Simulation summary

MnReTa2 [Pmma, #51] by MACE-MPA-0 (machine-learned potential) -> volume of the conventional unit cell 124.3 Å³, number of atoms in the cell 8
TaNb5Sn2 [P4/mmm] by r2SCAN -> unit cell volume 150.5 Å³, number of formula units Z 1
B2 CuSc [Pm-3m, #221] by r2SCAN+D4 -> cell volume V 33.50 Å³, number of atoms in the cell 2
InRbS2 [I-4m2, #119] by LDA -> cell volume (Z = 2) 206.8 Å³
V4Sr3Li2O13 [I4/mmm, #139] by PBE+U -> unit cell volume (44 atoms) 492.8 Å³
Ti3Cu3I14 [P1, #1] by r2SCAN+rVV10 -> cell volume (20 atoms) 699.2 Å³, volume per atom 34.96 Å³
SnCdRbBr5 [C2/c, #15] by r2SCAN+rVV10 -> unit-cell volume (Z = 4) 1175 Å³
β′-ZnCu by PBEsol -> conventional cell volume (2 atoms) 24.64 Å³, volume per atom 12.32 Å³